Computed values

Np3PaLi3S8 (R-3m) / DFT (r2SCAN) / formation enthalpy -1.89 eV/atom
SrTl2Te2 (R-3m) / r2SCAN+rVV10 / formation enthalpy -0.99 eV/atom
ordered ZnSiAs1.5P0.5 (C2) / DFT (r2SCAN) / formation enthalpy -0.31 eV/atom
NiV5 (P2/m) / optB86b-vdW (remark: doubtful: it includes the strain energy of another functional's geometry) / formation enthalpy -0.07 eV/atom